Computed values

Within DFT-HSE06, the C10H12Br10S8 (0 1 0) surface (P-1) (outermost layer 2 H, subsurface S, from the bulk band edges) is found to have a surface IP of 6.08 eV.
The (111) surface of Mg2GeO4 (Fd-3m) (ending in half a plane of Mg over 4 O, from the bulk band edges) was studied in DFT-HSE06, where its surface IP equals 5.67 eV.
Within DFT-r2SCAN, the GdLa15O24 (2 1 -1) surface (C2) (outermost layer O, subsurface 2 O, from the bulk band edges) is found to have a surface IP of 5.27 eV.
the glaserite K3NaO8S2 (0001) surface (outermost layer a half-occupied layer of K, subsurface O, from the bulk band edges) was studied in DFT-HSE06, where its surface IP equals 7.29 eV.
the trigonal FOY (0001) surface (outermost layer F, subsurface Y, from the bulk band edges) was studied in DFT-r2SCAN, where its surface IP equals 6.80 eV.
Within DFT-HSE06, the MgP4Si2Sr (1 0 0) surface (I-4) (outermost layer P, subsurface P and SrMgSi2, from the bulk band edges) is found to have a surface IP of 5.84 eV.
the Ge4SSe4Sn (11-20) surface (R3m) (5.9 Å thick layer) was studied in HLE16, where its surface IP equals 6.18 eV.
Within DFT-r2SCAN, the MgNb2O4 (0 1 1) surface (Pbcm) (outermost layer a half-occupied layer of Nb, subsurface 2 O, MgNb, 2 O and Nb, from the bulk band edges) is found to have a surface IP of 3.81 eV.
the BBe2F2O3Tl (0001) surface (R32) (outermost layer a half-occupied layer of Tl, subsurface F, from the bulk band edges) was studied in DFT-HSE06, where its surface IP equals 6.58 eV.
Within DFT-PBEsol, the As3Ga4InN2 (11-20) surface (R3m) (5.6 Å thick layer) (remark: doubtful: the cell's symmetry or starting geometry may have kept it from a lower structure) is found to have a surface IP of 4.96 eV.
the O4Sn3 (1 0 0) surface (Pbam) (10.9 Å thick layer) was studied in DFT-PBEsol, where its surface IP equals 5.33 eV.
the Ba3S5Ti (1 0 0) surface (I4/mcm) (outermost layer Ba, subsurface 2 S, from the bulk band edges) was studied in DFT-HSE06, where its surface IP equals 4.75 eV.